compound & symmetry & case & theory & theoretical band gap [eV] \\
\hline
tetragonal ScPd$_{4}$As$_{2}$(001) slab & No. 136 & 6.0 Å thick & DFT (LDA) & 0.00 \\
tetragonal CaPdPtGe$_{2}$ & No. 119 & - & HSE12s+SOC & 0.00 \\
Ga2B2P3Sb & R3m & +4.5% biaxial strain in the (0001) plane & TPSSh & 0.74 \\
monoclinic RbF·H$_{2}$O & No. 8 & - & DFT-HSE06 & 7.36 \\
trigonal CsGa(SO$_{4}$)$_{2}$ & No. 147 & - & DFT-HSE06 & 7.04 \\
trigonal Ge$_{3}$Si$_{2}$C & No. 156 & shear strain of +4.5% between the [11-20] and [0001] directions & DFT-HSE06 & 0.00 \\
tetragonal AuAlSe$_{2}$ & No. 121 & - & r2SCAN+rVV10 & 2.29 \\
HfPbTl2Te4 & C2/c & - & r2SCAN+rVV10 & 0.68 \\